Computed values

CrVMoO7 (P-1)
functional: DFT-HSE06
unit-cell volume (Z = 2): 279.4 Å³